crystal & symmetry & method & result \\
\hline
monoclinic Cd1 Ga1 Sb1 Te1 & Cm, monoclinic & r²SCAN & conventional cell volume (Z = 2) 254.7 Å³ \\
beta-Zn2V2O7 & - & r2SCAN+U & unit cell volume (22 atoms) 266.0 Å³ \\
trigonal As1 Ga1 In1 Sb1 & P3m1, trigonal & PET-OMAD-S+D3(BJ) (machine-learned potential) & conventional cell volume 109.7 Å³; number of formula units Z 1 \\
perite (PbBiO2Cl) & - & r2SCAN+rVV10 & cell volume V 386.4 Å³; number of atoms in the cell 20; volume per atom 19.32 Å³ \\
cubic Te1 Zn1 & F-43m, cubic & PET-OMat-S (machine-learned potential) & conventional cell volume 236.3 Å³; number of atoms in the cell 8 \\
triclinic Mo1 Re2 Se4 & P-1, triclinic & r2SCAN+rVV10 & unit-cell volume 295.5 Å³; number of atoms in the cell 14; volume per atom 21.11 Å³ \\
cubic Ca3 Ga1 O1 & Pm-3m, cubic & SevenNet-l3i5 (machine-learned potential) & cell volume (5 atoms) 110.0 Å³ \\
orthorhombic Cs3 Ga1 Pb4 & Cmc21, orthorhombic & r²SCAN & volume of the unit cell 1556 Å³; number of formula units Z 4 \\
zinc-blende GaN & F-43m & GGA-PBE & unit cell volume 94.10 Å³; number of atoms in the cell 8; volume per atom 11.76 Å³ \\
cubic O1 Se3 Sr4 & Pm-3m, cubic & GGA-PBEsol & cell volume V 218.3 Å³; number of formula units Z 1 \\
monoclinic Mg1 N2 W1 & P21/m, monoclinic & r2SCAN+rVV10 & unit-cell volume 79.36 Å³; number of atoms in the cell 8; volume per atom 9.920 Å³ \\
monoclinic Ni2 Pd5 & C2/m, monoclinic & MACE-MPA-0 (machine-learned potential) & unit-cell volume 199.6 Å³; number of atoms in the cell 14 \\
rhombohedral O1 Ti3 & R-3c, rhombohedral & r²SCAN & volume of the unit cell (hexagonal axes, 24 atoms) 326.1 Å³ \\
orthorhombic Nb1 Pt1 & Amm2, orthorhombic & OFR2 & volume of the conventional unit cell 195.7 Å³; number of formula units Z 6 \\
2H-TaSe2 & - & r2SCAN+rVV10 & unit-cell volume 133.6 Å³; number of formula units Z 2 \\
hexagonal Se1 Zn1 & P63/mmc, hexagonal & PET-OMAD-S (machine-learned potential) & unit cell volume (Z = 2) 74.04 Å³ \\
tetragonal Cu1 S2 Sc1 & I-42d, tetragonal & SevenNet-0 (machine-learned potential) & unit cell volume 342.4 Å³; number of formula units Z 4; volume per atom 21.40 Å³ \\
CuAu-ordered GaAlN2 & - & GGA-PBE & cell volume V 45.73 Å³; number of atoms in the cell 4; volume per atom 11.43 Å³ \\
tetragonal Mo1 Si2 Ti5 & P-4m2, tetragonal & r²SCAN & unit cell volume (8 atoms) 121.5 Å³; volume per atom 15.19 Å³ \\
orthorhombic Cd1 Se1 Te3 Zn3 & Amm2, orthorhombic & HSE & unit cell volume (16 atoms) 463.8 Å³ \\
tetragonal Co3 Cr2 Cu1 & P4/mmm, tetragonal & SevenNet-0 (machine-learned potential) & unit cell volume 66.82 Å³; number of formula units Z 1 \\
CsAgO & I4/mmm & TPSS & unit cell volume 671.5 Å³; number of formula units Z 8; volume per atom 27.98 Å³ \\
tetragonal Br3 Cs1 Sr1 & P4/mbm, tetragonal & PET-OMAD-S (machine-learned potential) & unit-cell volume 394.9 Å³; number of formula units Z 2 \\
ZrMn2GeC & Cmcm & r²SCAN & volume of the unit cell 276.0 Å³; number of formula units Z 4 \\